Computed values

## orthorhombic Ni5Si3 in Cmmm, no. 65
DFT-r2SCAN results
mean Bader charge on nickel atoms: -0.29 e
mean Bader charge on silicon atoms: 0.49 e

## trigonal CoPtRuO6 in P-31c, no. 163
r²SCAN+U results
mean Bader charge on cobalt atoms: 1.53 e
mean Bader charge on platinum atoms: 1.76 e
mean Bader charge on ruthenium atoms: 2.11 e
mean Bader charge on oxygen atoms: -0.90 e

## tetragonal MgInAl2 in P4mm, no. 99
DFT-r2SCAN results
mean Bader charge on magnesium atoms: 1.44 e
mean Bader charge on indium atoms: -0.70 e
mean Bader charge on aluminum atoms: -0.37 e

## Ag2Te2Se3 in P-1
r²SCAN+rVV10 results
mean Bader charge on silver atoms: 0.33 e
mean Bader charge on tellurium atoms: 0.32 e
mean Bader charge on selenium atoms: -0.44 e

## hexagonal Ca2NiGa3 in P6_3/mmc, no. 194
DFT-r2SCAN results
mean Bader charge on calcium atoms: 1.29 e
mean Bader charge on nickel atoms: -0.71 e
mean Bader charge on gallium atoms: -0.63 e

## NaIr3B2 in P6/mmm
DFT-r2SCAN results
mean Bader charge on sodium atoms: 0.83 e
mean Bader charge on iridium atoms: -0.35 e
mean Bader charge on boron atoms: 0.11 e

## rhombohedral Mg2InTi3S8 in R-3m, no. 166
DFT-r2SCAN results
mean Bader charge on magnesium atoms: 1.68 e
mean Bader charge on indium atoms: 1.43 e
mean Bader charge on titanium atoms: 1.76 e
mean Bader charge on sulfur atoms: -1.26 e

## orthorhombic Ca2AuSi3 in Fmmm, no. 69
DFT-r2SCAN results
mean Bader charge on calcium atoms: 1.43 e
mean Bader charge on gold atoms: -1.50 e
mean Bader charge on silicon atoms: -0.45 e

## LaPd2ZnGa in I-4m2
DFT-r2SCAN results
mean Bader charge on lanthanum atoms: 1.62 e
mean Bader charge on palladium atoms: -1.00 e
mean Bader charge on zinc atoms: 0.19 e
mean Bader charge on gallium atoms: 0.19 e

## monoclinic La8Ga2Al in C2/m, no. 12
DFT-r2SCAN results
mean Bader charge on lanthanum atoms: 0.62 e
mean Bader charge on gallium atoms: -1.70 e
mean Bader charge on aluminum atoms: -1.58 e

## monoclinic RbBaTaO4 in P2_1/m, no. 11
r²SCAN+rVV10 results
mean Bader charge on rubidium atoms: 0.87 e
mean Bader charge on barium atoms: 1.61 e
mean Bader charge on tantalum atoms: 2.71 e
mean Bader charge on oxygen atoms: -1.30 e

## Zn2PtO4 in P4322
DFT-r2SCAN results
mean Bader charge on zinc atoms: 1.35 e
mean Bader charge on platinum atoms: 1.59 e
mean Bader charge on oxygen atoms: -1.07 e

## tetragonal Fe2Rh4InAl in P4/mmm, no. 123
DFT-r2SCAN results
mean Bader charge on iron atoms: 0.71 e
mean Bader charge on rhodium atoms: -1.00 e
mean Bader charge on indium atoms: 0.61 e
mean Bader charge on aluminum atoms: 1.99 e

## orthorhombic Ca3AlBi3 in Cmce, no. 64
r²SCAN+rVV10 results
mean Bader charge on calcium atoms: 1.41 e
mean Bader charge on aluminum atoms: 1.32 e
mean Bader charge on bismuth atoms: -1.85 e

## hexagonal LiBaSb in P6_3/mmc, no. 194
r²SCAN+rVV10 results
mean Bader charge on lithium atoms: 0.86 e
mean Bader charge on barium atoms: 1.29 e
mean Bader charge on antimony atoms: -2.14 e

## C12H22IPSi in P21
r²SCAN+rVV10 results
mean Bader charge on silicon atoms: 2.90 e
mean Bader charge on carbon atoms: -0.53 e
mean Bader charge on phosphorus atoms: 2.84 e
mean Bader charge on hydrogen atoms: 0.06 e
mean Bader charge on iodine atoms: -0.74 e

## orthorhombic FrMgInF6 in Imma, no. 74
DFT-r2SCAN results
mean Bader charge on francium atoms: 0.96 e
mean Bader charge on magnesium atoms: 1.80 e
mean Bader charge on indium atoms: 2.20 e
mean Bader charge on fluorine atoms: -0.83 e

## tetragonal RuInSn in P4/nmm, no. 129
DFT-r2SCAN results
mean Bader charge on ruthenium atoms: -0.70 e
mean Bader charge on indium atoms: 0.45 e
mean Bader charge on tin atoms: 0.25 e

## monoclinic AuGe13Si17P in Pm, no. 6
DFT-r2SCAN results
mean Bader charge on gold atoms: -0.93 e
mean Bader charge on germanium atoms: -0.17 e
mean Bader charge on silicon atoms: 0.24 e
mean Bader charge on phosphorus atoms: -0.84 e

## orthorhombic RbMgAlH6 in Imma, no. 74
DFT-r2SCAN results
mean Bader charge on rubidium atoms: 0.85 e
mean Bader charge on magnesium atoms: 1.67 e
mean Bader charge on aluminum atoms: 2.37 e
mean Bader charge on hydrogen atoms: -0.81 e

## tetragonal Sr5CaZn4 in P4/mmm, no. 123
DFT-r2SCAN results
mean Bader charge on strontium atoms: 1.17 e
mean Bader charge on calcium atoms: -0.39 e
mean Bader charge on zinc atoms: -1.37 e

## cubic Tl3NbSe4 in I-43m, no. 217
r²SCAN+rVV10 results
mean Bader charge on thallium atoms: 0.56 e
mean Bader charge on niobium atoms: 1.67 e
mean Bader charge on selenium atoms: -0.84 e

## orthorhombic MgPd5Al6 in Cmmm, no. 65
DFT-r2SCAN results
mean Bader charge on magnesium atoms: 1.57 e
mean Bader charge on palladium atoms: -2.13 e
mean Bader charge on aluminum atoms: 1.51 e

## orthorhombic Sr4Rh3Zn in Pmm2, no. 25
DFT-r2SCAN results
mean Bader charge on strontium atoms: 1.26 e
mean Bader charge on rhodium atoms: -1.43 e
mean Bader charge on zinc atoms: -0.72 e